Calculated properties

| Crystal | Symmetry | System | Theory | Remark | ΔE for site exchange of a nearby atom pair [eV] |
|---|---|---|---|---|---|
| Cu2SiS3 | Cmc21 | Cu–Si antisite pair, charge: 0 | r²SCAN | - | 2.43 |
| Sr11Mg2Si10 | C2/m | Mg–Sr antisite pair, charge: 0 | r²SCAN | - | 1.11 |
| Ga4As3P | P-43m | As and Ga on each other's sites, charge: 0 | r²SCAN | - | 2.78 |
| TaVMn | Cmcm | Ta and V on each other's sites, charge: 0 | r²SCAN | - | 0.36 |
| InGeSe3 | P-31m | Ge–In antisite pair, charge: 0 | r²SCAN+rVV10 | - | 1.88 |
| Cu7Ag | Fm-3m | Ag and Cu on each other's sites, charge: 0 | r²SCAN | - | -0.33 |
| Bi3SbSe6 | P21/m | Bi and Sb on each other's sites, charge: 0 | r²SCAN+rVV10 | - | -0.11 |
| orthorhombic Ag2SO4 | Fddd | O and S on each other's sites, charge: 0 | r²SCAN | ends as another defect, in which an exchanged atom lies far from the site that it was given | 9.73 |
| MgNi6Ga5 | Cmmm | Ga and Mg on each other's sites, charge: 0 | r²SCAN | - | -0.01 |
| orthorhombic LaS2 | - | La–S antisite pair, charge: 0 | r²SCAN | ends as another defect, in which an exchanged atom lies far from the site that it was given | 6.24 |